Simulation summary

Q: What does hybrid DFT (HSE06) give for LaSeO3F [No. 2]?
A: The calculated VBM–CBM gap is 5.7 eV.

Q: What does hybrid DFT (HSE06) give for cerium oxyselenide [No. 164]?
A: The calculated VBM–CBM gap is 2.6 eV.

Q: What does hybrid DFT (HSE06) give for Na2PtP2 [No. 63]?
A: The calculated VBM–CBM gap is 0.0 eV.

Task: estimate the hybrid DFT (HSE06) result for BaCoPaO5 [No. 15].
Answer: calculated VBM–CBM gap 3.0 eV

Task: estimate the hybrid DFT (HSE06) result for Pt4Si5Ge3 [No. 215].
Answer: calculated VBM–CBM gap 0.0 eV

Q: What does hybrid DFT (HSE06) give for Mg4N2ClI [No. 166]?
A: The calculated VBM–CBM gap is 1.4 eV.

Task: estimate the hybrid DFT (HSE06) result for Cd2Mg3S2Te3 [No. 160].
Answer: calculated VBM–CBM gap 1.5 eV

Task: estimate the r2SCAN+U result for NaTl2MoF6 [No. 225].
Answer: calculated VBM–CBM gap 3.0 eV

Q: What does hybrid DFT (HSE06) give for Tl3Sm3HfS8 [R-3m] (remark: 4f levels left out)?
A: The calculated VBM–CBM gap is 1.7 eV.

Q: What does DFT (r2SCAN) give for Na4CeNp3S8 [No. 166]?
A: The calculated VBM–CBM gap is 0.5 eV.

Q: What does DFT (r2SCAN) give for LaMgAg4 [No. 216]?
A: The calculated VBM–CBM gap is 0.0 eV.

Q: What does hybrid DFT (HSE06) give for Ge3TeSe2 [No. 36]?
A: The calculated VBM–CBM gap is 0.7 eV.

Q: What does GW (G0W0@r2SCAN) give for K3GeO3(NH2) [No. 2]?
A: The calculated VBM–CBM gap is 6.2 eV.

Q: What does rVV10 give for YSc3Al2N6 [No. 10]?
A: The calculated VBM–CBM gap is 0.4 eV.

Q: What does hybrid DFT (HSE06) give for C13H14N2O3S [P-1]?
A: The calculated VBM–CBM gap is 3.3 eV.

Task: estimate the SOGGA result for Y2CoNi4Si3 [P-4m2] (+2% uniaxial strain along [100], other dimensions held).
Answer: calculated VBM–CBM gap 0.0 eV